Computed values

CuSY2 (#11) / PBEsol / unit cell volume: 166.1 Å³ / number of formula units Z: 2
AuEuGe (#44) / PBE / unit cell volume (12 atoms): 271.9 Å³
RuPd2Pt3Si3 (Amm2) / PBEsol / unit cell volume (Z = 2): 255.8 Å³ / volume per atom: 14.21 Å³
InSbSe2Te (#160) / PBEsol+D3(BJ) / unit cell volume (hexagonal axes): 385.5 Å³ / number of formula units Z: 3
hexagonal WSi2 (P6222) / MACE-MPA-0 (machine-learned potential) / unit cell volume: 120.6 Å³ / number of formula units Z: 3 / volume per atom: 13.40 Å³
Br6HgNpSn (#149) / r2SCAN+rVV10 / unit cell volume: 349.6 Å³ / number of atoms in the cell: 9
Al3N4Sc (#8) / r2SCAN / unit cell volume (32 atoms): 362.7 Å³ / volume per atom: 11.34 Å³
AsHfPTi (#186) / HSE06 / unit cell volume: 138.3 Å³ / number of formula units Z: 2